DFT results

DFT (r2SCAN) gives hexagonal InHf₄MgN₂ (space group P-6m2) a N 2p orbital occupancy per atom of 4.0 and a DOS-weighted average of E − EF over occupied N 2p states of -5.87 eV.
DFT (r2SCAN) gives Mg3In2Sn3 (space group C2) an In 5s orbital occupancy per atom of 1.5, a DOS-weighted average of E − EF over occupied In 5s states of -5.01 eV, an In 5p orbital occupancy per atom of 2.3, a DOS-weighted average of E − EF over occupied In 5p states of -3.29 eV, a Sn 5s orbital occupancy per atom of 1.7 and a DOS-weighted average of E − EF over occupied Sn 5s states of -6.97 eV.